* TaWMo₂Se₈ (#187), biaxial ε∥ = -3%, (0001) plane: GFN1-xTB (tight binding) (remark: doubtful: it relaxed to a cell whose proportions differ from the given one's by over 8%) calculated VBM–CBM gap 0.00 eV
* Sr₃Ca₅Mn₃Fe₅O₂₄ (#1): r2SCAN+U shear modulus 85.6 GPa, Young's modulus E 220 GPa, transverse contraction ratio 0.28, density 4.92 g/cm3, bulk modulus 170 GPa, universal anisotropy index (5G_V/GR + KV/KR − 6) 0.18
* Co₄AuSe₈ (#216): r²SCAN K0 73 GPa
* zinc oxide(10-10) surface (#186), ZnO termination above Zn₂O₂: r²SCAN position of filled surface states above the valence band edge 0.66 eV, isotropic surface stress f (tensile positive) -1.2 N/m
* Sr₂Ag₂In (#12): r²SCAN reflectance at a wavelength of 450 nm 61 %, reflectance at a wavelength of 550 nm 59 %, reflectance at a wavelength of 633 nm 64 %, reflectance at a wavelength of 650 nm 64 %
* PTO (#11), (100) plane strained biaxially by +3%, remaining dimensions unchanged: r²SCAN ε(0) 32.0 [lab value: unstrained PbTiO3 (tetragonal perovskite, P4mm): static permittivity = 200 (298 K)]
* antimony(III) telluride (#12), point defect Sbᵢ: r2SCAN+rVV10 with HSE06 band edges (remark: further charges may be stable; From another starting structure this defect rearranged the whole cell, so a lower form exists, its energies are upper limits, and its levels may be wrong) 0–0 transition energy for hole capture starting from charge state +2 0.33 eV, reorganisation energy λ for hole capture by a centre of charge +2 0.15 eV, mean energy of the phonons coupled to hole capture by a centre of charge +2 10 meV, HR factor S, lower limit (h⁺ capture, charge state +2) 15.3, classical activation barrier to radiationless hole capture at a centre of charge +2 0.05 eV
* Rb3GePSe7 (P-1), Sb on Se's site, site 2i at 0.04 0.93 0.69: r2SCAN+rVV10 with HSE06 band edges (1+/0) defect level above the top of the valence band 0.77 eV, (1+/0) defect level below the bottom of the conduction band 1.73 eV, (0/1-) defect level above the top of the valence band 1.45 eV, (0/1-) defect level below the bottom of the conduction band 1.05 eV
* Na (110)/YZn (110) junction: r2SCAN+rVV10 separation work 0.979 J m-2, closest atomic contact across the interface 3.15 Å, contact potential difference -0.803 eV
* Sc3CoCu2 (P4/mmm): PBEsol+DMFT largest lasting magnetic moment of any d shell in the paramagnetic regime 0.331 Bohr magnetons, largest equal-time local magnetic moment of any d shell 1.453 Bohr magnetons, mass enhancement m*/m 1.282
* MgMn₆As₄ (#187): r²SCAN mean atomic volume 16.4 Å³ per atom
* RbMnHfS₃ (#63): r²SCAN DOS at the Fermi level (SOC included) 0.21 per eV per atom, binding energy per atom relative to free atoms (SOC included) 4.65 eV atom⁻¹
* TlH₂I (#59): r2SCAN+rVV10 energy above hull (E_hull) 29 meV/atom, atomization energy per atom 2.45 eV atom⁻¹, density 5.57 g/cm3, ΔHf (incl. SOC) -0.293 eV atom⁻¹
* Zr₂InTe₄ (#10): HISS calculated VBM–CBM gap 0.00 eV
* Cs2NaRhCl6 (Fm-3m): PBEsol (remark: doubtful) ε(0) 7.1
* MgLa2Co2 (P4/mbm): HSE06 (remark: doubtful: it includes the strain energy of another functional's geometry) E_f 0.26 eV atom⁻¹
* Sr3CaMn2O8 (P4mm): r2SCAN+U Λ50 (r2SCAN+U phonon BTE, 300 K) 18.5 nm, four-phonon contribution to the total scattering rate of heat-carrying phonons at 300 K (BTE, r2SCAN+U) 12.1 %
* AgBi₂PdO₆ (#146): r²SCAN Bader partial charge averaged over Ag sites 0.80 e, Bader partial charge averaged over Bi sites 2.02 e, Bader partial charge averaged over Pd sites 1.45 e, Bader partial charge averaged over O sites -1.05 e
* CaPuO₂Br (#11): r2SCAN+U plutonium 6d occupation number per atom 1.3, mean energy of the filled plutonium 6d states measured from the valence band edge -4.35 eV, plutonium 5f occupation number per atom 5.2, mean energy of the filled plutonium 5f states measured from the valence band edge -0.73 eV, oxygen 2p occupation number per atom 5.0, mean energy of the filled oxygen 2p states measured from the valence band edge -3.63 eV
* HgGaSe2 (R-3m): r²SCAN E_f -0.33 eV atom⁻¹
* Ni2CoSb (P4/mmm): r²SCAN L* 80, CIELAB a* (+ red, − green) -4, CIELAB b* (+ yellow, − blue) 3, C* 5
* TiNiAl₂ (#123): PBEsol+DMFT largest lasting magnetic moment of any d shell in the paramagnetic regime 0.256 Bohr magnetons, largest equal-time local magnetic moment of any d shell 1.656 Bohr magnetons, mass enhancement m*/m 1.251
* corundum-type Mg₄Ta₂O₉, structure relaxed at the r²SCAN level: HLE17 calculated VBM–CBM gap 4.51 eV
* strontium tungstate (#125): r²SCAN (remark: has imaginary modes) most negative phonon frequency -30 1/cm, high-frequency edge of the phonon DOS 926 1/cm
* C₄H₁₄MnN₈O₆(121) surface (#2), H termination above H, O, H and CHNO₂: r2SCAN+rVV10 isotropic surface stress f (tensile positive) 0.7 N/m
* WPt₃ (#166): PBEsol DOS within ~0.2 eV of EF 0.782 states/eV per atom, G_VRH 83.08 GPa, Hill-averaged Young's modulus 227.7 GPa, C11 422.0 GPa, C12 288.1 GPa, C13 176.1 GPa
* Sr3Pd2Au2Ge4 (Immm): r²SCAN Re εr at 633 nm wavelength -3.3, imaginary part of the relative permittivity at 633 nm 9.5
* ordered CuIn₀.₅Ga₀.₅S₂ (#82): r2SCAN+rVV10 E_f -0.67 eV atom⁻¹
* SrHo2S4 (Pnma): r²SCAN K0 66 GPa
* BaTeS₃ (#62), 300 K: r2SCAN+rVV10 phonon frequency below which 50% of the heat is carried 33 1/cm, phonon frequency below which 90% of the heat is carried 202 1/cm
* TiMn2Ga (P4/mmm): PBEsol (remark: doubtful) density 7.487 g/cm3, mean nearest-neighbor separation 2.546 Å, lattice parameter along the a axis 4.007 Å, lattice parameter c 3.143 Å, mean Ga-site bond distance (CN = 8) 2.546 Å
* Sc₄GeTe₄ (#12): HSE06 with spin–orbit coupling undoped thermopower S at 300 K with relaxation time inversely proportional to the DOS 12 μV K⁻¹, undoped thermopower S at 600 K with relaxation time inversely proportional to the DOS 26 μV K⁻¹, undoped thermopower S at 900 K with relaxation time inversely proportional to the DOS 30 μV K⁻¹